Computed values

When YMg₂Pd₄Zn (space group R3̄m) is calculated with DFT (r2SCAN), the states at the Fermi level per eV per atom of its element (Y 4d) is 0.73, the states at the Fermi level per eV per atom of its element (Pd 4d) is 0.18 and the states at the Fermi level per eV per atom of its element (Zn 3d) is 0.006.